formula & symmetry & system & functional & ΔH$_f$ [eV atom⁻¹] \\
\hline
CrNa$_3$O$_3$F$_3$ & P1 & spin polarisation off & r2SCAN+rVV10 & -2.38 \\